First-principles data

With r2SCAN, we obtain for GaGe₂Sc (I4/mmm) an ε1 at 633 nm of -11 and an ε″(633 nm) of 39.
Calculations on La₄O₂Sb₃Sr₂ (I4/mmm) with r²SCAN+rVV10 yield a mean atoms-in-molecules (AIM) charge on Sr of 1.44 e, a mean atoms-in-molecules (AIM) charge on La of 1.42 e, a mean atoms-in-molecules (AIM) charge on Sb of -1.90 e and a mean atoms-in-molecules (AIM) charge on O of -1.44 e.
With PBEsol, we obtain for Co₃NPt (Pm-3m) a lowest optical-branch frequency at the BZ center (negative for an imaginary mode) of 111.1 cm-1.
With r²SCAN+rVV10 and r²SCAN, we obtain for BaBi₂O₄ (C2/m) a peak center of the strongest Raman line of 141 cm-1, a % of total integrated Raman intensity in the dominant peak of 27, an absolute Raman scattering efficiency of the strongest line of 610 ×10⁻⁹ per cm per sr, a summed Raman efficiency ΣS_i (all peaks) of 2300 ×10⁻⁹ per cm per sr and an average high-frequency dielectric constant ε∞ of 4.69.
With r2SCAN, we obtain for HNaO₈P₂Zn₂ (P-1) an electron mass 7° off the [110] direction of 0.50 m_e, an electron mass 25° off the [1−10] direction of 0.51 m_e and a conduction-band effective mass at 10° from the normal to the (001) plane of 0.55 m_e.
Calculations on the (100) Ga₆LaPd surface (P4/mmm) (top layer LaPdGa₂, then 4 Ga and, on the other side, top layer 4 Ga, then LaPdGa₂) with r2SCAN yield a mean E_surf of 0.92 J/m² and a tensile surface stress averaged over both faces and all in-plane directions of 2.3 N/m.
With r²SCAN+rVV10 with HSE06 band edges, we obtain for TiO₂(110) (P4₂/mnm) on GeTe(11-20) (R3m) a band offset VBM(TiO₂) − VBM(GeTe) of -3.02 eV and a band offset CBM(TiO₂) − CBM(GeTe) of -0.35 eV.
With PBEsol, we obtain for HgMgTe₄Zn₂ (P3m1) a Debye temperature derived from elastic moduli of 178.0 K.